| Crystal | Space group | System | Functional | Remark | Result |
|---|---|---|---|---|---|
| interface between Pt and AlGaAs2(110) | - | - | r²SCAN with HSE06 band edges | this method failed a lab check: a barrier's change between two contacts on one III–V crystal; this method failed a lab check: a barrier's change between two nitrides or other such compounds on Si or Ge | electron Schottky barrier 1.10 eV; hole Schottky barrier 0.64 eV |
| film of cubic GaAs(111)A on InSe(0001) [P63/mmc], fit 2 | - | - | r²SCAN+rVV10 with HSE06 band edges | - | valence band offset ΔE_v (positive if lower in InSe) 1.31 eV; conduction band offset ΔE_c (positive if lower in InSe) 1.50 eV |
| LiBO2 | Cc | (010) slab | r2SCAN | - | surface ionization energy 6.80 eV |
| Ti6AuGa5 | Immm | (001) surface, 17.7 Å film | LDA | - | mean density of states in a window of roughly ±0.2 eV centred on E_F 0.965 states/eV per atom |